Crystal, Space group, Method, Result
Heusler Co2TiAl, "Fm-3m, #225", DFT-r2SCAN, ρ 6.49 g/cc; energy relative to the most stable decomposition products -81 meV per atom; atomization energy per atom 5.04 eV per atom; electronic DOS g(EF) 0.25 per eV per atom
C17H12O3S, "P21, #4", r²SCAN+rVV10, sulfur 3p occupation number per atom 3.9; occupied S 3p band center relative to the valence band maximum -3.06 eV
C16H19CrS2, "P-1, #2", r²SCAN+rVV10, net magnetic moment μ 0.00 μB per atom
C12H12AgCuN3O7, "P-1, #2", r²SCAN+rVV10 shifted to the HSE06 gap, n(589 nm) at 34° from the b axis 1.55; n(589 nm) at 29° from the a axis 1.71; refractive index n for 589 nm light polarised at 33° to the c axis 1.94